Simulation summary

Sc$_{2}$Zn$_{2}$O$_{5}$(10$\bar{1}$0) surface [P$\bar{3}$m1], 8.3 Å thick by r2SCAN+D3(BJ)-ATM → surface IP 6.11 eV
NiMnF6 [R-3], (0001) surface, ending in half a plane of Ni over 3 F, from the bulk band edges by HSE06 → surface IP 11.10 eV
LuCuO2 [P63/mmc], (11-20) surface, ending in LuCuO2 over LuCuO2, from the bulk band edges by HSE06 → surface IP 4.94 eV
NiPSe3 [C2/m], (130) surface, ending in 2 Se over Se, from the bulk band edges by HSE06 → surface IP 6.21 eV
trigonal Cs2ThI6 (0001) [P-3m1], 20.5 Å thick film by r2SCAN+D4 → surface IP 6.10 eV
Li2LaSiN3 [C2/m], (11-1) surface by r2SCAN → surface IP 2.18 eV
Cs$_{2}$CaCd$_{2}$S$_{4}$(010) surface [C2/m], 6.3 Å thick by HSE06 (remark: doubtful: the cell's symmetry or starting geometry may have kept it from a lower structure) → surface IP 4.22 eV
WMoS$_{2}$Se$_{2}$, two-dimensional (2D) nanosheet by PBEsol (remark: doubtful) → IP 5.21 eV
Mg2TeSe [I-42d], (001) surface, ending in half a plane of Mg over TeSe, from the bulk band edges by HSE06 → surface IP 6.89 eV
NaNpO$_{2}$(CO$_{3}$) [Pmn2$_{1}$], (110) surface, O-terminated, with half a plane of Np$_{2}$O$_{4}$, C, O and O beneath, from the bulk band edges by r2SCAN → surface IP 5.24 eV
YTeBr [Pmmn], sheet, 2 layers by LDA → surface IP 5.66 eV
Ba$_{6}$ZrS$_{8}$(210) surface [Fm$\bar{3}$m], S-terminated, with 2 Ba (out of Ba$_{4}$S$_{2}$) and S beneath, from the bulk band edges by HSE06 → surface IP 4.77 eV